First-principles data

At the r²SCAN+U level, a randomly mixed alloy of Ca0.625Y0.375TiO3 [Pnma] shows a mixing energy per atom (ΔE_mix) of -2.4 meV atom⁻¹, a ΔH_mix/[x(1 − x)] of -0.052 eV per shared site, a net magnetic spin moment μ_spin of 0.07 Bohr magnetons per atom, a density ρ of 4.52 g/cm³ and a relative volume deviation from Vegard's law of 0.1 %.

According to r²SCAN, a random alloy of Ca1.5Bi0.5Ru2O7 [Fd-3m] has a mixing energy per atom (ΔE_mix) of -37.8 meV atom⁻¹, a ΔH_mix/[x(1 − x)] of -1.108 eV per shared site, a net magnetic spin moment μ_spin of 0.00 Bohr magnetons per atom, a density ρ of 5.97 g/cm³ and a relative volume deviation from Vegard's law of -0.5 %.

At the r²SCAN level, a randomly mixed alloy of Sc0.25Ti0.75Au4 [I4/m] shows a mixing energy per atom (ΔE_mix) of -5.4 meV atom⁻¹, a ΔH_mix/[x(1 − x)] of -0.145 eV per shared site, a net magnetic spin moment μ_spin of 0.00 Bohr magnetons per atom, a density ρ of 16.2 g/cm³ and a relative volume deviation from Vegard's law of -0.3 %.

At the r²SCAN+rVV10 level, a randomly mixed alloy of Hf0.35Mo0.65Se2 [R3m] shows a mixing energy per atom (ΔE_mix) of 70.3 meV atom⁻¹, a ΔH_mix/[x(1 − x)] of 0.927 eV per shared site, a net magnetic spin moment μ_spin of 0.03 Bohr magnetons per atom, a density ρ of 7.11 g/cm³ and a relative volume deviation from Vegard's law of -0.8 %.

According to r²SCAN+U, a random alloy of Fe0.75In1.25O3 [R-3c] has a mixing energy per atom (ΔE_mix) of 40.8 meV atom⁻¹, a ΔH_mix/[x(1 − x)] of 0.436 eV per shared site, a density ρ of 6.58 g/cm³ and a relative volume deviation from Vegard's law of 0.5 %.

At the r²SCAN level, a randomly mixed alloy of LuAs0.75V0.25O4 [I41/amd] shows a mixing energy per atom (ΔE_mix) of -0.3 meV atom⁻¹, a ΔH_mix/[x(1 − x)] of -0.011 eV per shared site, a density ρ of 6.75 g/cm³ and a relative volume deviation from Vegard's law of 0.0 %.

At the r²SCAN+rVV10 level, a randomly mixed alloy of Ru0.267Ge0.733Te [R3m] (remark: The cell didn't keep the structure that is given, since its atoms moved up to 1.8 Å from their sites and it was strained by 5%, so its values are those of a distorted form) shows a mixing energy per atom (ΔE_mix) of 3.4 meV atom⁻¹, a ΔH_mix/[x(1 − x)] of 0.034 eV per shared site, a density ρ of 6.87 g/cm³ and a relative volume deviation from Vegard's law of 0.2 %.

At the r²SCAN+U level, a randomly mixed alloy of Ca0.875Gd0.125TiO3 [Pnma] shows a mixing energy per atom (ΔE_mix) of -3.9 meV atom⁻¹, a ΔH_mix/[x(1 − x)] of -0.180 eV per shared site, a net magnetic spin moment μ_spin of 0.15 Bohr magnetons per atom, a density ρ of 4.45 g/cm³ and a relative volume deviation from Vegard's law of -0.2 %.

At the r²SCAN+rVV10 level, a randomly mixed alloy of Hf0.111Sn0.889Se2 [P-3m1] shows a mixing energy per atom (ΔE_mix) of 17.8 meV atom⁻¹, a ΔH_mix/[x(1 − x)] of 0.540 eV per shared site, a density ρ of 5.97 g/cm³ and a relative volume deviation from Vegard's law of 0.3 %.

At the r²SCAN level, a random alloy of Ta0.5Cr1.5AlC [P63/mmc] shows a mixing energy per atom (ΔE_mix) of 52.8 meV atom⁻¹, a ΔH_mix/[x(1 − x)] of 0.563 eV per shared site, a density ρ of 7.03 g/cm³ and a relative volume deviation from Vegard's law of 2.3 %.

According to r²SCAN, a randomly mixed alloy of CuRh0.5Al0.5O2 [R-3m] has a mixing energy per atom (ΔE_mix) of 3.1 meV atom⁻¹, a ΔH_mix/[x(1 − x)] of 0.050 eV per shared site, a density ρ of 6.18 g/cm³ and a relative volume deviation from Vegard's law of 0.0 %.

At the r²SCAN level, a randomly mixed alloy of V3Si0.5Ga0.5 [Pm-3n] shows a mixing energy per atom (ΔE_mix) of 5.7 meV atom⁻¹, a ΔH_mix/[x(1 − x)] of 0.092 eV per shared site, a net magnetic spin moment μ_spin of 0.00 Bohr magnetons per atom, a density ρ of 6.32 g/cm³ and a relative volume deviation from Vegard's law of -0.9 %.

At the r²SCAN+rVV10 level, a random alloy of Sn0.762Cr0.238Se2 [P-3m1] shows a mixing energy per atom (ΔE_mix) of 24.5 meV atom⁻¹, a ΔH_mix/[x(1 − x)] of 0.405 eV per shared site, a net magnetic spin moment μ_spin of 0.21 Bohr magnetons per atom, a density ρ of 5.91 g/cm³ and a relative volume deviation from Vegard's law of -1.4 %.

According to r²SCAN+U, a randomly mixed alloy of Fe0.5Ni0.5WO4 [P2/c] has a mixing energy per atom (ΔE_mix) of 1.4 meV atom⁻¹, a ΔH_mix/[x(1 − x)] of 0.035 eV per shared site, a net magnetic spin moment μ_spin of 0.00 Bohr magnetons per atom, a density ρ of 7.69 g/cm³ and a relative volume deviation from Vegard's law of -0.2 %.